BaY2Si6 [R-3m]; r2SCAN-L; volume of the conventional unit cell (hexagonal axes, 27 atoms): 564.6 Å³